Simulation summary

SevenNet-l3i5 (machine-learned potential) predicts that Co3Cu3Al2 [R-3m] has a cell volume (hexagonal axes, 24 atoms) of 284.4 Å³. DFT-r2SCAN predicts that LaCuS3 [R-3c, No. 167] has a cell volume (hexagonal axes, 30 atoms) of 588.2 Å³.